First-principles data

BLYP predicts that CaMgSi in Pnma, no. 62 has a volume of the conventional unit cell of 282.6 Å³ and a number of atoms in the cell of 12.

SevenNet-l3i5 (machine-learned potential) gives Ba2BiO6Ta in P4/mmm, no. 123 a volume of the conventional unit cell of 163.4 Å³ and a number of formula units Z of 1.

SevenNet-l3i5 (machine-learned potential) predicts that ordered Hf0.5Zr0.5O2 in I4_1/a, no. 88 has a volume of the conventional unit cell (24 atoms) of 276.4 Å³ and a volume per atom of 11.52 Å³.

r2SCAN+U gives CdCrO4 in Cmcm, no. 63 a volume of the conventional unit cell (24 atoms) of 343.9 Å³.

HSEsol gives CaCl4I2 in Imma, no. 74 a volume of the conventional unit cell (Z = 4) of 978.3 Å³ and a volume per atom of 34.94 Å³.

r²SCAN gives w-AsB a volume of the conventional unit cell of 54.78 Å³, a number of atoms in the cell of 4 and a volume per atom of 13.70 Å³.

r2SCAN+rVV10 gives I4K2Pd in P4/mmm, no. 123 a volume of the conventional unit cell (Z = 1) of 283.6 Å³ and a volume per atom of 40.52 Å³.

MACE-MPA-0 (machine-learned potential) gives AsGaIn5N5 in Cm, no. 8 a volume of the conventional unit cell of 410.0 Å³ and a number of atoms in the cell of 24.

r2SCAN+rVV10 gives NaO2Y in R-3m, no. 166 a volume of the conventional unit cell (hexagonal axes, Z = 3) of 162.8 Å³.

N12 predicts that LaNa2O6Ru in I4/mmm, no. 139 has a volume of the conventional unit cell of 293.0 Å³ and a number of formula units Z of 2.

r²SCAN predicts that ReGe in P213 has a volume of the conventional unit cell (8 atoms) of 117.7 Å³.

r2SCAN+SOC gives Y2SeS2 in C2/c a volume of the conventional unit cell of 544.0 Å³, a number of formula units Z of 4 and a volume per atom of 27.20 Å³.